First-principles data

crystal; symmetry; functional; inverse range of the dielectric screening [Å⁻¹]
ZrOSe; P213, cubic; a fit to the RPA's screening (on r2SCAN's bands); 1.36
tetragonal zircon bismuth vanadate; I41/amd, tetragonal; a fit to the RPA's screening (on r2SCAN's bands); 1.31
BeZn2Si3As6; C2; a fit to the RPA's screening (on r2SCAN's bands); 1.22